Computed values

Sr2InSe4 [P-1] by r²SCAN+rVV10 → average QTAIM atomic volume of Sr 19.7 Å3, average QTAIM atomic volume of In 19.4 Å3, average QTAIM atomic volume of Se 35.0 Å3